Simulation summary

| crystal | symmetry | method | maximum thickness-shear electromechanical coupling coefficient k² [%] | largest thin-film piezoelectric coefficient e<sub>31</sub>,f [C m⁻²] | largest energy harvesting figure of merit e<sub>31</sub>,f²/ε [GPa] |
|---|---|---|---|---|---|
| Be3Mn4Si3O12S | P-43n | r²SCAN+U and HSE06 | 0.9 | 0.19 | 0.61 |
| triclinic InSnVF<sub>6</sub> | P1 | r²SCAN+U+rVV10 and HSE06 | 4.7 | 0.31 | 0.89 |
| trigonal Sr<sub>3</sub>Ga<sub>3</sub>Ge<sub>2</sub>SbO<sub>14</sub> | P321 | r2SCAN | 3.7 | 0.57 | 3.3 |
| BaCa2Y6O12 | P-6 | r2SCAN | 0.4 | 0.31 | 0.51 |